Crystal	Symmetry	Functional	Remark	Result
tetragonal Pt7Co6Fe	No. 123	MACE-MPA-0 (machine-learned potential)	-	cell volume (14 atoms) 190.5 Å³
orthorhombic SnCu2SSe2	No. 36	r2SCAN+D3(BJ)-ATM	-	unit cell volume 524.7 Å³; number of formula units Z 4
Rb4Co3ZnF12	Cmmm	PBE+U	-	unit cell volume 584.8 Å³; number of formula units Z 2
Mg2TlAl2	P2/m	HSEsol+SOC	-	cell volume (5 atoms) 101.9 Å³; volume per atom 20.39 Å³
Ti3MnFe2	P4/mmm	PET-OMat-S (machine-learned potential)	-	cell volume V (6 atoms) 77.93 Å³
monoclinic Ti2WNbO8	No. 6	r2SCAN	-	unit cell volume 131.5 Å³; number of formula units Z 1
trigonal Ga7InSe8	No. 156	r2SCAN+D3(BJ)	-	unit-cell volume 401.4 Å³; number of formula units Z 1; volume per atom 25.09 Å³
triclinic LaSeO3F	No. 2	r2SCAN	-	unit-cell volume (Z = 2) 230.9 Å³
trigonal In3NPAs	No. 156	PBEsol	-	unit-cell volume (6 atoms) 136.2 Å³
monoclinic ZrInAgSe3	No. 11	PBEsol	-	cell volume V 288.6 Å³; number of formula units Z 2; volume per atom 24.05 Å³
LiIn2AsTeSe	P-4m2	r2SCAN+rVV10	-	cell volume V (12 atoms) 343.9 Å³
Y3Sn4	Cmcm	r2SCAN	-	unit cell volume (Z = 4) 768.0 Å³
hexagonal InNi3	No. 194	SevenNet-l3i5 (machine-learned potential)	-	unit cell volume 104.5 Å³; number of atoms in the cell 8
tetragonal Hf3Si2	No. 127	r2SCAN	-	volume of the conventional unit cell (Z = 2) 179.4 Å³
monoclinic MnOF	No. 14	r2SCAN+rVV10	-	unit-cell volume (12 atoms) 133.6 Å³
cubic Li5AsO	No. 216	PBEsol	-	unit-cell volume (Z = 4) 419.4 Å³; volume per atom 14.98 Å³
hexagonal CdPbSe2	No. 187	PBE+D3(BJ)	-	conventional cell volume (Z = 2) 268.8 Å³
tetragonal AlLiCl4	No. 82	PBEsol	-	unit cell volume (Z = 2) 325.9 Å³
ErIrSb	F-43m	r2SCAN+rVV10	-	cell volume 270.8 Å³; number of formula units Z 4; volume per atom 22.57 Å³
monoclinic Ge7C	No. 8	PBEsol	-	cell volume (Z = 2) 315.7 Å³
tetragonal Sn4NiMn	No. 123	PBEsol	not the ground state	conventional cell volume (Z = 1) 121.7 Å³
orthorhombic Pd6MoZr	No. 25	SevenNet-l3i5 (machine-learned potential)	-	unit cell volume 128.1 Å³; number of atoms in the cell 8
tetragonal InCuSi2As4	No. 121	r2SCAN	-	unit cell volume (Z = 2) 357.3 Å³
triclinic C24H18N6	No. 2	rVV10	-	unit cell volume 467.0 Å³; number of atoms in the cell 48